First-principles data

Ba$_{2}$ZrSnO$_{6}$ in P4/mmm
functional: PET-OMat-S (machine-learned potential)
volume of the conventional unit cell: 149.5 Å³
number of formula units Z: 1

Cd$_{2}$SnGeAs$_{4}$ in I$\bar{4}$2m
functional: LDA
unit cell volume (16 atoms): 412.6 Å³

Mg4CdS5 in P63/mmc
functional: r2SCAN+rVV10
volume of the unit cell: 362.2 Å³
number of formula units Z: 2

Nb$_{3}$Se$_{12}$I in P4/mnc
functional: HISS
unit-cell volume: 1825 Å³
number of formula units Z: 4

indium monoantimonide (InSb) in Cmcm
functional: PBEsol
volume of the conventional unit cell (Z = 12): 648.6 Å³

UNiP$_{2}$ in P4/nmm
functional: PET-OMat-S (machine-learned potential)
cell volume: 126.6 Å³
number of formula units Z: 2

dhcp aluminium
functional: PBEsol
unit cell volume (4 atoms): 64.92 Å³
volume per atom: 16.23 Å³

Tl4CdHgSi2Se8 in P-42m
functional: r2SCAN
conventional cell volume: 442.4 Å³
number of formula units Z: 1
volume per atom: 27.65 Å³

strontium pernitride (SrN$_{2}$) in I4/mmm
functional: MS-B86bl
unit cell volume: 94.81 Å³
number of atoms in the cell: 6

germanium(II) fluoride (GeF$_{2}$) in P4/nmm
functional: HISS
cell volume (Z = 2): 74.90 Å³

titanium orthosilicate (TiSiO$_{4}$) in P2$_{1}$/c
functional: MACE-MPA-0 (machine-learned potential)
conventional cell volume (Z = 2): 111.0 Å³
volume per atom: 9.248 Å³

chalcopyrite zinc tin nitride
functional: PBEsol
unit-cell volume: 214.3 Å³
number of formula units Z: 4

B1 lead monosulfide
functional: PBEsol
cell volume (Z = 4): 205.1 Å³
volume per atom: 25.64 Å³

Sr$_{2}$Ca$_{2}$Mn$_{3}$O$_{9}$ in Imm2
functional: r2SCAN
volume of the conventional unit cell (Z = 2): 393.3 Å³
volume per atom: 12.29 Å³

ScCrH$_{2}$ in Pmmm
functional: PBEsol
unit cell volume: 40.03 Å³
number of formula units Z: 1

Li$_{6}$AlSi$_{2}$ in P$\bar{6}$m2
functional: r2SCAN
unit cell volume: 134.5 Å³
number of formula units Z: 1
volume per atom: 14.94 Å³